formula & space group & method & result \\
\hline
Zr₂AlN₃ & Immm & GGA-PBEsol & volume of the conventional unit cell (12 atoms) 129.8 Å³ \\
V6PdGe & Pm-3 & r2SCAN meta-GGA & volume of the conventional unit cell (8 atoms) 109.8 Å³; volume per atom 13.73 Å³ \\